Simulation summary

TiNaSSe in Pmm2; SevenNet-0 (machine-learned potential); lowest optical phonon frequency at Γ (imaginary shown as negative) 64.99 cm^-1
β-brass (ZnCu), (111) in-plane biaxial strain of +1%; GGA-PBEsol; lowest optical phonon frequency at Γ (imaginary shown as negative) 198.1 cm^-1